DFT results

| compound | space group | system | measured | theory | calculated direct band gap [eV] |
|---|---|---|---|---|---|
| Ga2AsSb | Cm | - | GaAs0.5Sb0.5 (alloy, F-43m): band gap = 0.81 eV | CAM-B3LYP | 2.995 |
| CdZn3S2Se2 | R3m | on the lattice of MgZn3S2Se2 | - | evGW@r2SCAN | 2.304 |